Calculated properties

## Rb2PbO3 (Cmc21), at 300 K
r²SCAN results
frequency ω at which the normalized cumulative κL of 100 nm grains reaches 50%: 46 1/cm
frequency ω at which the normalized cumulative κL of 100 nm grains reaches 90%: 382 1/cm

## hexagonal C2GeNb4P (P-6m2)
r²SCAN results
bare Drude plasma energy: 4.34 eV
lowest of the three principal unscreened plasma energies: 4.23 eV
energy of the lowest-lying plasmon: 21.26 eV
solar energy absorption of an opaque layer: 43 %
fraction of daylight transmitted by a 10-nm-thick film: 22 %
spectral extent of optical hyperbolicity: 0.00 eV